Calculated properties

We ran MS-PBEl on ZnHf<sub>4</sub>C<sub>2</sub>S (space group P-6m2, no. 187) and found that its density of states within about 0.2 eV of the Fermi level is 0.480 states/eV per atom.
When La2PtAu (space group R-3m) is calculated with OFR2, the density of states within about 0.2 eV of the Fermi level is 0.613 states/eV per atom and the mean Fermi velocity is 4.749 10⁵ m/s.
We ran rVV10 on a 2D form of MnTaTe<sub>2</sub> (space group P2<sub>1</sub>/c, no. 14) (2 monolayers) and found that its density of states within about 0.2 eV of the Fermi level is 0.749 states/eV per atom.
When Cu<sub>3</sub>Ag (space group Pmmm, no. 47) is calculated with PBEsol, the density of states within about 0.2 eV of the Fermi level is 0.280 states/eV per atom, the mean Fermi velocity is 10.41 10⁵ m/s, the shear modulus (Hill average) is 42.66 GPa, the Young's modulus (Hill average) is 116.8 GPa, the Poisson's ratio (Hill average) is 0.369 and the longitudinal speed of sound in a polycrystal is 4.597 km/s.